Computed values

According to r2SCAN+rVV10, amorphous Ga61Si24In8Zn7 oxide (remark: a learned potential made the glass; this method failed its lab check; its conductivities tend to be low) has an AF thermal conductivity at 100 K of 0.409 W/(m·K), an AF thermal conductivity at 150 K of 0.533 W/(m·K), an AF thermal conductivity at 200 K of 0.612 W/(m·K), an AF thermal conductivity at 250 K of 0.665 W/(m·K), an AF thermal conductivity at 400 K of 0.752 W/(m·K) and an AF thermal conductivity at 500 K of 0.780 W/(m·K). According to r2SCAN+rVV10, glassy Si–Ca–Mg–O (21.6 at.% Si, 14.1 at.% Ca, 3.5 at.% Mg and 60.8 at.% O) (remark: a learned potential made the glass; this method failed its lab check; its conductivities tend to be low) has an AF thermal conductivity at 600 K of 0.961 W/(m·K). According to r2SCAN+rVV10, glassy Si–Ca–O–N (24.2 at.% Si, 18.2 at.% Ca, 39.8 at.% O and 17.9 at.% N) (remark: a learned potential made the glass; this method failed its lab check; its conductivities tend to be low) has an AF thermal conductivity at 600 K of 1.04 W/(m·K). At the r2SCAN+rVV10 level, amorphous Ti68La32 oxide (remark: a learned potential made the glass; this method failed its lab check; its conductivities tend to be low) shows an AF thermal conductivity at 100 K of 0.438 W/(m·K), an AF thermal conductivity at 150 K of 0.627 W/(m·K), an AF thermal conductivity at 200 K of 0.766 W/(m·K), an AF thermal conductivity at 250 K of 0.865 W/(m·K), an AF thermal conductivity at 400 K of 1.03 W/(m·K) and an AF thermal conductivity at 500 K of 1.08 W/(m·K). At the r2SCAN+rVV10 level, glassy Al–O–N (44.4 at.% Al, 33.3 at.% O and 22.2 at.% N) (remark: a learned potential made the glass; this method failed its lab check; its conductivities tend to be low) shows an AF thermal conductivity at 100 K of 0.574 W/(m·K), an AF thermal conductivity at 150 K of 0.934 W/(m·K), an AF thermal conductivity at 200 K of 1.21 W/(m·K), an AF thermal conductivity at 250 K of 1.42 W/(m·K), an AF thermal conductivity at 400 K of 1.76 W/(m·K) and an AF thermal conductivity at 500 K of 1.87 W/(m·K). According to r2SCAN+rVV10, glassy Ta–Ba–Ga–Ge–O (17.4 at.% Ta, 6.4 at.% Ba, 5.7 at.% Ga, 4 at.% Ge and 66.5 at.% O) (remark: a learned potential made the glass; this method failed its lab check; its conductivities tend to be low) has an AF thermal conductivity at 100 K of 0.319 W/(m·K), an AF thermal conductivity at 150 K of 0.413 W/(m·K), an AF thermal conductivity at 200 K of 0.480 W/(m·K), an AF thermal conductivity at 250 K of 0.529 W/(m·K), an AF thermal conductivity at 400 K of 0.615 W/(m·K) and an AF thermal conductivity at 500 K of 0.643 W/(m·K). At the r2SCAN+rVV10 level, amorphous Sn7Te62S31 (remark: a learned potential made the glass; this method failed its lab check; its conductivities tend to be low) shows an AF thermal conductivity at 600 K of 0.145 W/(m·K). At the r2SCAN+rVV10 level, glassy In–Hf–O (34.8 at.% In, 4.3 at.% Hf and 60.9 at.% O) (remark: a learned potential made the glass; this method failed its lab check; its conductivities tend to be low) shows an AF thermal conductivity at 600 K of 0.893 W/(m·K). At the r2SCAN+rVV10 level, glassy C:H (61 at.% C and 39 at.% H, density 1.629 g/cm³) (remark: a learned potential made the glass; this method failed its lab check; its conductivities tend to be low) shows an AF thermal conductivity at 600 K of 1.21 W/(m·K). At the r2SCAN+rVV10 level, glassy Sn–Al–In–O (16.5 at.% Sn, 10.3 at.% Al, 9.9 at.% In and 63.3 at.% O) (remark: a learned potential made the glass; this method failed its lab check; its conductivities tend to be low) shows an AF thermal conductivity at 600 K of 0.948 W/(m·K). According to r2SCAN+rVV10, glassy Zn–Sn–In–O (24.8 at.% Zn, 11.1 at.% Sn, 6.8 at.% In and 57.3 at.% O) (remark: a learned potential made the glass; this method failed its lab check; its conductivities tend to be low) has an AF thermal conductivity at 600 K of 0.881 W/(m·K). At the r2SCAN+rVV10 level, glassy Si–Al–Ca–Ge–O (22.4 at.% Si, 6 at.% Al, 3.6 at.% Ca, 3.6 at.% Ge and 64.5 at.% O) (remark: a learned potential made the glass; this method failed its lab check; its conductivities tend to be low) shows an AF thermal conductivity at 600 K of 0.987 W/(m·K).